compound	space group	system	functional	electronic specific heat coefficient C_el/T [mJ/(mol K²)]
Ta2Mo	I4/mmm	-	PBEsol+DMFT	7.638
NbMoRuCo3 intermetallic	R3m	-	PBEsol+DMFT	34.812
ruthenium bismuth oxide (Ru2BiO6)	P-31m	-	PBEsol+DMFT	68.337
SrLaCo	Cmcm	(100) surface, 7.8 Å film	PBEsol+DMFT	14.142
YRhNi2 intermetallic	C2/m	-	PBEsol+DMFT	28.296
Ti3MnFe2	P4/mmm	at 8 GPa	PBEsol+DMFT	19.764
CrWPt2	C2/m	-	PBEsol+DMFT	36.084
yttrium titanium germanide (YTiGe)	P4/nmm	-	PBEsol+DMFT	8.109